{"formula": "Pt2SiAs", "sg": "P21/m", "xc": "r²SCAN", "average energy of the filled Pt d states [eV]": -4.32}